* TlNaS2 (#194), element: Na: r²SCAN, harmonic single-axis r.m.s. atomic displacement √⟨u²⟩ of Na at T = 298 K (r2SCAN meta-GGA) 0.152 Å